DFT results

According to PET-OMAD-S (machine-learned potential), trigonal Li-Mg-Ag compound LiMg₂Ag₃ in P-3m1 has a volume of the conventional unit cell (6 atoms) of 101.6 Å³. At the DFT (r2SCAN) level, cubic Ti-V-Ir compound Ti₃VIr in Pm-3m shows a volume of the conventional unit cell (15 atoms) of 241.6 Å³ and a volume per atom of 16.11 Å³. At the MACE-MPA-0 (machine-learned potential) level, tetragonal Ti-Cu-Co compound TiCu₂Co₂ in I4/mmm shows a volume of the conventional unit cell of 124.3 Å³, a number of atoms in the cell of 10 and a volume per atom of 12.43 Å³. According to DFT (PBE), tetragonal sodium manganese chromium fluoride NaMnCrF₆ in P4₂nm has a volume of the conventional unit cell of 235.3 Å³, a number of atoms in the cell of 18 and a volume per atom of 13.07 Å³. At the DFT (PBEsol) level, GeSi5C6 in P3m1 shows a volume of the conventional unit cell of 127.2 Å³ and a number of atoms in the cell of 12. According to DFT-LDA, TiAl3-type TaPd₃ has a volume of the conventional unit cell of 116.6 Å³ and a number of atoms in the cell of 8. At the SCAN level, tetragonal Sc-Pd-Ga compound ScPd₂Ga in P4/mmm shows a volume of the conventional unit cell (4 atoms) of 64.09 Å³. According to HSEsol, Cu2MgHfTe4 in Cmm2 has a volume of the conventional unit cell (16 atoms) of 385.4 Å³ and a volume per atom of 24.09 Å³. At the DFT (r2SCAN) level, tetragonal Ta-Be compound TaBe₁₂ in I4/mmm shows a volume of the conventional unit cell of 223.9 Å³, a number of atoms in the cell of 26 and a volume per atom of 8.610 Å³. At the r2SCAN0 level, tetragonal Ru-In compound RuIn₃ in P4₂/mnm shows a volume of the conventional unit cell of 351.8 Å³ and a number of atoms in the cell of 16. At the DFT (r2SCAN) level, orthorhombic scandium rhodium germanide ScRhGe in Pnma shows a volume of the conventional unit cell (Z = 4) of 199.7 Å³. At the PET-OMat-S (machine-learned potential) level, trigonal Mg-Y-In compound Mg₂Y₃In in P-3m1 shows a volume of the conventional unit cell of 162.0 Å³, a number of formula units Z of 1 and a volume per atom of 27.01 Å³. At the r2SCAN+rVV10 level, monoclinic Ba₂Bi₂O₂Se₃ in C2/m shows a volume of the conventional unit cell (Z = 2) of 473.6 Å³. According to DFT (r2SCAN), Mg3Ir2In in Cmmm has a volume of the conventional unit cell (12 atoms) of 198.1 Å³. At the DFT (r2SCAN) level, Mg3NbNi8Ga3Ge in Pm-3m shows a volume of the conventional unit cell (Z = 1) of 203.2 Å³. At the DFT (r2SCAN) level, Ta4AuZnC2 in P-6m2 shows a volume of the conventional unit cell (8 atoms) of 115.8 Å³. According to BEEF-vdW, orthorhombic Hf-Nb-Ru-Cu compound HfNbRuCu in Pmmm has a volume of the conventional unit cell of 65.92 Å³ and a number of formula units Z of 1. At the GFN1-xTB (tight binding) level, monoclinic ordered Sn₀.₅Si₄.₅C in Cm shows a volume of the conventional unit cell of 423.1 Å³, a number of atoms in the cell of 24 and a volume per atom of 17.63 Å³. According to DFT-LDA, PdNi3Si4 in Pm has a volume of the conventional unit cell (8 atoms) of 98.00 Å³. At the DFT (r2SCAN) level, Sc2Tc3Si in P63/mmc shows a volume of the conventional unit cell of 195.8 Å³ and a number of atoms in the cell of 12. At the r2SCAN+rVV10 level, tetragonal cadmium zinc beryllium sulfide Cd₄ZnBe₃S₈ in P-4 shows a volume of the conventional unit cell of 313.8 Å³ and a number of formula units Z of 1. According to DFT (r2SCAN), tetragonal Ti-Ta-Mo compound Ti₂TaMo₂ in I4/mmm has a volume of the conventional unit cell (Z = 2) of 165.6 Å³. According to DFT (r2SCAN), monoclinic lanthanum phosphide LaP₅ in P2₁/m has a volume of the conventional unit cell of 524.2 Å³ and a number of atoms in the cell of 24. According to DFT (r2SCAN), tetragonal Eu-Y-Pb compound EuYPb₆ in P4/mmm has a volume of the conventional unit cell (8 atoms) of 234.4 Å³ and a volume per atom of 29.30 Å³.